Simulation summary

At the SevenNet-0 (machine-learned potential) level, AlW6Si [Pm-3] shows a polycrystalline longitudinal sound velocity of 5.229 km s⁻¹, a transverse wave speed c_T in a polycrystalline solid of 2.422 km s⁻¹ and a Debye temperature from elastic wave velocities of 326.1 K. According to PET-OMat-S (machine-learned potential), PtZrGe [F-43m] has a polycrystalline longitudinal sound velocity of 4.663 km s⁻¹, a transverse wave speed c_T in a polycrystalline solid of 2.381 km s⁻¹ and a Debye temperature from elastic wave velocities of 293.1 K. According to PBEsol, BiSc3As4O16 [P2] has a polycrystalline longitudinal sound velocity of 6.170 km s⁻¹, a transverse wave speed c_T in a polycrystalline solid of 3.002 km s⁻¹ and a Debye temperature from elastic wave velocities of 448.7 K. At the PBEsol level, PtRhCuAl3 [Pmm2] shows a polycrystalline longitudinal sound velocity of 4.708 km s⁻¹, a transverse wave speed c_T in a polycrystalline solid of 1.735 km s⁻¹ and a Debye temperature from elastic wave velocities of 232.5 K.